At the MACE-MPA-0 (machine-learned potential) level, CrRu8 (I4/mmm) shows a unit-cell volume (Z = 2) of 249.2 Å³.